SrSc2O4 (Fd-3m), at 300 K
functional: r2SCAN
frequency at 50% cumulative lattice thermal conductivity: 78 cm^-1
frequency at 90% cumulative lattice thermal conductivity: 213 cm^-1

R-3m LaSb5O12 (10-14) on a Fm-3m KI (110) substrate
functional: r²SCAN+rVV10 with HSE06 band edges
valence band offset ΔEv (positive if lower in KI): -0.97 eV
conduction band offset ΔEc (positive if lower in KI): -0.97 eV

SrY2Ge2 (P4/mbm, tetragonal)
functional: r2SCAN
bare plasma frequency ωpl: 1.76 eV
root-mean-square Fermi velocity: 3.05 ×10⁵ m/s
electrical resistivity times electron MFP: 50.1 ×10⁻¹⁶ Ω m²
smallest principal plasma frequency: 1.70 eV
maximum Drude plasma frequency: 1.79 eV
best-axis ρλ: 49.8 ×10⁻¹⁶ Ω m²

Ag6TaNbS8 (P-4m2, tetragonal)
functional: r²SCAN+rVV10 and r²SCAN
wavenumber ν̃ of the most intense IR line: 376 cm^-1
band strength A of the most intense IR absorption: 462 km/mol
sum of IR intensities: 1095 km/mol
highest LO frequency of the IR-active modes: 395 cm^-1